KLaCrRuO6 in F-43m by r2SCAN -> unit cell volume 465.6 Å³, number of formula units Z 4
cubic CrRh3 in Pm-3m by PBEsol -> unit cell volume (Z = 1) 52.39 Å³, volume per atom 13.10 Å³
cubic ordered ZnSe0.25S0.75 in P-43m by HSE06 -> unit cell volume (8 atoms) 165.8 Å³
trigonal CsInRuH6 in P312 by LDA -> unit cell volume 123.7 Å³, number of formula units Z 1
tetragonal PaAsO in P4/nmm by r2SCAN -> unit cell volume (6 atoms) 103.5 Å³, volume per atom 17.25 Å³
monoclinic ordered Hf0.25Zr0.5Ti0.25Si0.75Ge0.25 in Pm by PET-OMAD-S (machine-learned potential) -> unit cell volume 134.1 Å³, number of atoms in the cell 8, volume per atom 16.76 Å³
cubic GdCo3B in Pm-3m by r2SCAN -> unit cell volume (5 atoms) 61.70 Å³
trigonal LaSc2NO2 in P-3m1 by PBEsol -> unit cell volume (6 atoms) 75.29 Å³
chalcopyrite GaAlAs2 in I-42d by GFN1-xTB (tight binding) -> unit cell volume 365.1 Å³, number of formula units Z 4
monoclinic ZrS2I2 in C2/m by MACE-MPA-0+D3(BJ) (machine-learned potential) -> unit cell volume (Z = 4) 599.3 Å³
rhombohedral InGa6Sb4As3 in R3m by r2SCAN -> unit cell volume (hexagonal axes, Z = 3) 1138 Å³
cubic GdLi in Pm-3m by PBEsol -> unit cell volume (Z = 1) 50.09 Å³
tetragonal Sc2AuCd in P4/mmm by HSE06 -> unit cell volume (4 atoms) 82.85 Å³
monoclinic Sb2OSSe in C2/m by r2SCAN+D3(BJ) -> unit cell volume (Z = 4) 456.2 Å³
rhombohedral ordered Cd0.8Mg0.2S0.8Se0.2 in R3m by PET-OMAD-S (machine-learned potential) -> unit cell volume (hexagonal axes, 30 atoms) 748.4 Å³, volume per atom 24.95 Å³
trigonal Tm6MnGe2S14 in P3 by PBE -> unit cell volume (23 atoms) 477.0 Å³
hexagonal Al2O3 in P63/mmc by PBEsol -> unit cell volume 90.97 Å³, number of formula units Z 2
FeB-type ZrSi by PET-MAD (a learned potential that was trained on r2SCAN), at its own relaxed structure and not DFT's -> unit cell volume 141.6 Å³, number of atoms in the cell 8
monoclinic CuAsO4 in C2/m by vdW-DF-cx (remark: doubtful: it relaxed to a cell whose proportions differ from the given one's by over 8%) -> unit cell volume 132.1 Å³, number of formula units Z 2, volume per atom 11.00 Å³
cubic ordered In0.75Al0.25P in I-43m by LDA -> unit cell volume (16 atoms) 303.2 Å³
orthorhombic CaMgAsI in Pmm2 by MS2 -> unit cell volume (Z = 1) 146.4 Å³
triclinic LiInSiTeSe3 in P1 by r2SCAN+rVV10 -> unit cell volume (7 atoms) 187.4 Å³
scacchite (MnCl2) by HSEsol -> unit cell volume (hexagonal axes, 9 atoms) 217.4 Å³
NbAl3 in P63/mmc by PET-OMat-S (machine-learned potential) -> unit cell volume (8 atoms) 128.7 Å³